Calculated properties

r2SCAN+rVV10 predicts that AcRbS2 (R-3m, No. 166) has an enthalpy of formation of -2.2 eV per atom.
HISS gives Si2CSn (Fmm2) (-1.5% biaxial strain in the (010) plane) an E_strained − E_unstrained of 7.660 meV per atom and a direction-averaged in-plane stress σip (positive for tension) of -4.317 GPa.
r2SCAN+rVV10 gives C15H13ClI2N2O3 (P-1, No. 2) a main component Vzz of the EFG tensor at Cl of 35.3 ×10²¹ V/m², an EFG asymmetry parameter η at the Cl site of 0.07, a Cl NQCC (absolute value) of 69.7 MHz and a highest nuclear quadrupole resonance frequency of chlorine of 34.9 MHz.
PBEsol predicts that Co9Cr2FeN3 (P-3m1, No. 164) has a density of states within about 0.4 eV of the Fermi energy of 1.004 states/eV per atom, a DOS spin polarization near EF of 13.51 % and a maximum local spin moment of 3.080 μ_B.
r2SCAN with HSE06 band edges predicts that RuSb on top of AlGaN2(0001) (remark: this method failed its lab check) has an Ec − EF at the interface of 0.72 eV and an EF − Ev at the interface of 3.47 eV.
r²SCAN gives Pd2Au2Zn (C2/m) a real part ε1 of the complex permittivity for 633 nm light of -7.0 and an ε2 at 633 nm of 14.
HSE06 predicts that Tl3RuCl7 (Cm) has a calculated band-gap energy of 1.5 eV.
LDA predicts that Bi2Na2O2SSe (P4mm, No. 99) has an enthalpy of formation of -1.2 eV per atom.
r²SCAN predicts that Ag6Ga (R-3, No. 148) has a main component Vzz of the EFG tensor at Ag of 0.90 ×10²¹ V/m², an EFG asymmetry parameter η at the Ag site of 0.60, a main component Vzz of the EFG tensor at Ga of 4.50 ×10²¹ V/m², an EFG asymmetry parameter η at the Ga site of 0.00, a Ga NQCC (absolute value) of 18.6 MHz and a highest nuclear quadrupole resonance frequency of gallium of 9.31 MHz.
HSE06 + SOC predicts that p-type conduction in CaO8V2Zr (I-4m2, No. 119) has a thermopower S with 1e+18 carriers/cm³ at 600 K of 802 uV/K, a thermopower S with 1e+19 carriers/cm³ at 600 K of 604 uV/K, a thermopower S with 1e+20 carriers/cm³ at 600 K of 406 uV/K and a thermopower S with 1e+21 carriers/cm³ at 600 K of 216 uV/K.
r2SCAN+rVV10 predicts that K3Te8ThY3 (R-3m, No. 166) has a distance to the convex hull of 14 meV per atom, an E_coh per atom of 4.42 eV per atom, a density ρ of 4.85 g/cc and a formation enthalpy with spin-orbit coupling of -1.598 eV per atom.
r²SCAN gives N2SrZr (I4_1/amd, No. 141) a main component Vzz of the EFG tensor at Sr of 10.3 ×10²¹ V/m², an EFG asymmetry parameter η at the Sr site of 0.00, a Sr NQCC (absolute value) of 76.2 MHz, a highest nuclear quadrupole resonance frequency of strontium of 12.7 MHz, a main component Vzz of the EFG tensor at Zr of -22.1 ×10²¹ V/m² and an EFG asymmetry parameter η at the Zr site of 0.00.
PBEsol gives CeCl6CsNa2 (R3, No. 146) a frequency of the lowest Γ-point optical mode (negative values denote imaginary frequencies) of 40.34 cm-1.
r2SCANh predicts that cubic CdTe has an enthalpy of formation of -0.6 eV per atom. As measured, CdTe (F-43m) has a formation enthalpy of -22.1 kcal/mol, or -0.479 eV/atom (zincblende).
HSE06 gives SiYON glass (29.7 at.% Si, 8.9 at.% Y, 38.7 at.% O and 22.7 at.% N) (remark: a learned potential made the glass) a calculated band gap (tail states included) of 4.439 eV.
vdW-DF-C09 predicts that AlCuNiTi (F-43m, No. 216) has a frequency of the lowest Γ-point optical mode (negative values denote imaginary frequencies) of 142.2 cm-1.
r²SCAN predicts that the (110) surface plane of Ce5Tl3 (I4/mcm, No. 140) (terminated by a half-occupied layer of Ce2Tl2 over 2 Ce) has an outward shift δz of outer Ce atoms with respect to mid-slab of -1.44 Å and an outward shift δz of outer Tl atoms with respect to mid-slab of -0.36 Å.
r²SCAN predicts that IrLuSi (Pnma, No. 62) has a reflectance at a wavelength of 450 nm of 44 %, a reflectance at a wavelength of 550 nm of 41 %, a reflectance at a wavelength of 633 nm of 42 % and a reflectance at a wavelength of 650 nm of 43 %.
HSE06+D3 predicts that ThTe2 (P-3m1) has a mean atomic volume of 37 Å3/atom.
r2SCAN + SOC predicts that electron transport in β-HNaO4S has a (S²σ/τ)_max at T = 300 K of 3.1 ×10¹⁰ W/(m K² s), a (S²σ/τ)_max at T = 600 K of 8.6 ×10¹⁰ W/(m K² s) and a (S²σ/τ)_max at T = 900 K of 16 ×10¹⁰ W/(m K² s).
LDA predicts that AgCdGaTeSe2 (Cc) (remark: doubtful: it includes the strain energy of another functional's geometry) has an excess enthalpy over a mechanical mixture of Cc AgCdGaTe3 and Cc AgCdGaSe3 of 10.71 meV per atom.
MACE-MPA-0 (machine-learned potential) gives CdHg3S2Te2 (R3m, No. 160) a bulk modulus K of 39 GPa.
r²SCAN predicts that Ag3BaSr (Cmcm, No. 63) has an average Ba Bader charge of 1.27 e, an average Sr Bader charge of 1.29 e and an average Ag Bader charge of -0.85 e.
r2SCAN+rVV10 gives Ge3MoSe6 (P-1, No. 2) a density ρ of 5.16 g/cc, an energy relative to the most stable decomposition products of 68 meV per atom and an E_coh per atom of 3.78 eV per atom.
r²SCAN predicts that Zr4Pt2O (Fd-3m) has a C_abs/V of a small sphere in water (400–700 nm) of 13 μm²/μm³ and a C_abs/V of a small sphere in water (700–1350 nm) of 5.3 μm²/μm³.
HSE06 + SOC gives p-type conduction in CsHO7S2 (P-1, No. 2) (remark: The holes are so heavy that they may hop rather than move in bands, which the calculation assumes) a thermopower S with 1e+18 carriers/cm³ at 300 K of 744 uV/K, a thermopower S with 1e+19 carriers/cm³ at 300 K of 545 uV/K, a thermopower S with 1e+20 carriers/cm³ at 300 K of 346 uV/K and a thermopower S with 1e+21 carriers/cm³ at 300 K of 146 uV/K.
r2SCAN+rVV10 with HSE06 band edges predicts that RbErO2(10-11) [R-3m] deposited on CdGeAs2(110) [I-42d] (remark: 4f levels left out) has a VBO (RbErO2 − CdGeAs2) of -3.01 eV and a CBO (RbErO2 − CdGeAs2) of 1.63 eV.
r²SCAN predicts that double perovskite Ba2O6ScTa has an energy separation between the two highest valence bands of 0.00 eV.
PBEsol predicts that AgAuCl6Cs2 (I4/mmm, No. 139) (ε_[001] = +2.4%, uniaxial) has a lattice constant a of 7.176 Å, a c-axis length of 11.25 Å, a density ρ of 4.492 g/cc, a mean nearest-neighbour (NN) spacing of 2.599 Å, a shortest Cl–neighbor distance in the first coordination shell of 2.327 Å and a longest center-to-vertex distance in the Cl coordination polyhedron of 2.374 Å. As measured, unstrained AgAuCl6Cs2 (tetragonal perovskite superlattice, I4/mmm) has a = 7.38, c = 11.01 Å.
r2SCAN+rVV10 gives Nb(100) [Im-3m]/Ca2SnO4(101) [Pbam] (remark: this method failed a lab check: work of separation) a work of separation W_sep of 2.13 J m⁻².
r²SCAN predicts that PrRh2Si2 (I4/mmm, No. 139) has a CIELAB lightness of 75, a colour parameter a* of 2, a yellowness (b*) of 11 and a C* (CIELAB color) of 11.
r²SCAN predicts that O5RbSc3 (Pnma, No. 62) has an effective mass of electrons of 2.60 m0.